First-principles data

Compound  Space group  System  Functional  Average surface energy [J/m²]  Tensile surface stress averaged over both faces and all in-plane directions [N/m]
Ta6Fe7  R-3m  (0001) face, terminated by 3 Fe, with Ta beneath and, on the other side, Ta-terminated, with Fe beneath  r2SCAN  2.90  1.8
Ca3Ni4Ga4  I-43m  (100) face, terminated by 3 Ca, with 2 Ni beneath and, on the other side, terminated by 2 Ni, with 2 Ga beneath  r2SCAN  1.42  0.3
Sc7V9O24  P1  (010) face, O-terminated, with VO beneath and, on the other side, Sc-terminated, with V2O5 beneath  r²SCAN+U  1.42  0.7
Sr3In4Pb  Cmcm  (001) surface, ending in SrPb over Sr and, on the other side, ending in Sr over In  r2SCAN  0.55  1.0
Gd5Fe2B6  R-3m  (01-12) face, Gd-terminated, with GdB2 beneath and, on the other side, Fe-terminated, with 2 B beneath  r2SCAN  1.62  1.4
LaNi4Si  Cmmm  (010) face, Ni-terminated, with 2 Ni beneath and, on the other side, LaSi-terminated, with Ni beneath  r2SCAN  1.71  1.5
Nb8Ru  I4/mmm  (110) face, Nb2Ru-terminated, with 3 Nb beneath and, on the other side, terminated by 3 Nb, with 3 Nb beneath  r2SCAN  2.34  3.2
ordered SnTe0.25Se0.75  Pm  (10-1) face, Sn-terminated, with SnSe2 beneath and, on the other side, TeSe-terminated, with 2 Sn beneath  r²SCAN+rVV10  0.30  -0.3
InCr5Se8  Cm  (40-1) face, Se-terminated, with Cr, Se, 2 Se, Cr and In beneath and, on the other side, terminated by 2 Se, with Cr and CrSe beneath  r2SCAN  0.47  0.4
Zr10Ga6N  P-31m  (0001) surface, ending in 2 Zr over 3 Ga and, on the other side, ending in 3 Ga over 3 Zr  r2SCAN  1.73  1.0
Y2RhGa3  Cm  (001) face, YGa-terminated, with Ga beneath and, on the other side, YRh-terminated, with Ga beneath  r2SCAN  1.18  -0.2
CoSi2 (cobalt disilicide)  Cmce  (100) face, terminated by 2 Si, with Co beneath and, on the other side, Co-terminated, with 2 Si beneath  r2SCAN  2.39  1.8
HfTa2P  Cmcm  (001) face, HfP-terminated, with Ta beneath and, on the other side, Ta-terminated, with Ta beneath  r2SCAN  2.66  2.8
C40 vanadium disilicide  -  (10-11) face, Si-terminated, with VSi beneath and, on the other side, terminated by 2 Si, with Si beneath  r2SCAN  2.30  1.9
SrRhIrGa2  I-4m2  (103) face, Rh-terminated, with Ga beneath and, on the other side, Ir-terminated, with Ga beneath  r2SCAN  1.31  0.4
SrPdSi3  I4mm  (101) face, Si-terminated, with Pd beneath and, on the other side, Sr-terminated, with Si beneath  r2SCAN  1.10  1.4